We ran r2SCAN meta-GGA on Cu$_{3}$Se$_{2}$ [Imma, #74] and found that its unit cell volume (40 atoms) is 704.4 Å³ and its volume per atom is 17.61 Å³.

We ran r2SCAN meta-GGA on Y$_{2}$Pt$_{3}$P [Fmmm, #69] and found that its unit cell volume is 952.3 Å³ and its number of formula units Z is 8.

When KLaHfNbO$_{6}$ [F$\bar{4}$3m, #216] is calculated with DFT (PBEsol), the unit cell volume is 530.2 Å³, the number of formula units Z is 4 and the volume per atom is 13.25 Å³.

When CaBe$_{2}$N$_{2}$ [I4/mcm, #140] is calculated with r2SCAN meta-GGA, the unit cell volume (Z = 4) is 209.6 Å³.

When Au$_{2}$CdInSn [P$\bar{6}$m2, #187] is calculated with DFT (PBE), the unit cell volume is 241.1 Å³ and the number of formula units Z is 2.

We ran HSE06 hybrid DFT on KIO3 [R3c] and found that its unit cell volume (hexagonal axes) is 553.8 Å³ and its number of formula units Z is 6.

When Au$_{4}$Al [Cmmm, #65] is calculated with r2SCAN+D4+SOC, the unit cell volume (10 atoms) is 177.2 Å³.

When RuSnPb [Ima2] is calculated with DFT (PBEsol), the unit cell volume is 243.0 Å³, the number of atoms in the cell is 12 and the volume per atom is 20.25 Å³.

When MgBe2Te3 [Cc] is calculated with HSE06 hybrid DFT, the unit cell volume is 617.0 Å³ and the number of formula units Z is 4.

We ran PET-OMAD-S (machine-learned potential) on ZrHf$_{3}$Al$_{2}$C$_{2}$ [P3m1, #156] and found that its unit cell volume is 131.5 Å³, its number of formula units Z is 1 and its volume per atom is 16.44 Å³.

We ran r2SCAN+U+rVV10 on CrOF [P2$_{1}$/m, #11] and found that its unit cell volume (6 atoms) is 68.10 Å³.

When Bi2Ti4O11 [C2/m] is calculated with MACE-MPA-0 (machine-learned potential), the unit cell volume is 432.8 Å³ and the number of atoms in the cell is 34.

We ran DFT (PBEsol) on SrAs3 [C2/m] and found that its unit cell volume (16 atoms) is 389.0 Å³.

When TaNbC [P3m1, #156] is calculated with DFT (PBE), the unit cell volume (15 atoms) is 211.0 Å³.

We ran PET-MAD-S 1.6 (machine-learned potential) on Ga$_{3}$NSb$_{2}$ [P3m1, #156] and found that its unit cell volume is 274.2 Å³ and its number of formula units Z is 2.

When TiYAl$_{2}$O$_{6}$ [Imm2, #44] is calculated with DFT (PBE), the unit cell volume (20 atoms) is 200.3 Å³.